Crystal	Space group	Case	Theory	Result	measured
ordered Cd0.5Zn0.5Te0.5Se0.5	I2_12_12_1	-	r2SCAN+rVV10	electron effective mass along [001] 0.11 m₀; m_e* along b 0.11 m₀; conduction-band effective mass along a 0.12 m₀	-
SrSnOTe	Pbcm	-	DFT-HSE06	calculated band gap 1.77 eV	-
CaO (calcium oxide)	-	-	r2SCAN+rVV10	v_L 8.25 km s⁻¹; transverse speed of sound 4.96 km s⁻¹; Debye temperature θ_D 684 K	longitudinal speed of sound = 8.12 km/s (298 K), transverse speed of sound = 4.905 km/s (300 K, isotropic average from elastic moduli), Debye temperature = 673 K (298 K, from elastic constants, sound velocities)
BeP2 (beryllium phosphide)	C2/c	substitutional In on the P site (In_P) (site 2 of 5), on 1 of 32 sublattice sites	mBEEF	calculated maximum gap around the Fermi energy 0.403 eV; calculated E_LUMO − E_HOMO 0.403 eV	-